Simulation summary

[r2SCAN+rVV10] C8H16CaO9P2 (C2/c): H–O nearest-neighbor distance = 0.97 angstrom, H–C nearest-neighbor distance = 1.09 angstrom, shortest C–C distance = 1.39 angstrom, P–O nearest-neighbor distance = 1.52 angstrom, Ca–O nearest-neighbor distance = 2.35 angstrom
[r2SCAN] NbFe2Ni8 (C2/m): Fe–Ni nearest-neighbor distance = 2.45 angstrom, shortest Ni–Ni distance = 2.45 angstrom, Nb–Ni nearest-neighbor distance = 2.55 angstrom